First-principles data

crystal  space group  method  result
BeS$_2$Zn  P$\bar{4}$m2  DFT-PBEsol  lattice parameter a 3.589 Å; lattice constant c 5.157 Å; density ρ 3.462 g cm⁻³; average nearest-neighbor distance ⟨d$_{NN}$⟩ 2.171 Å
VBi2FeO6  C2/c  PBE+U  lattice parameter a 9.619 Å; length of lattice vector b 5.721 Å; lattice constant c 9.995 Å; cell angle beta (conventional cell) 108.7 °